Simulation summary

formula & space group & functional & atomic volume [A^3/atom] \\
\hline
GeSc2Se2Te2 & I-4m2 & DFT-PBEsol & 25.5 \\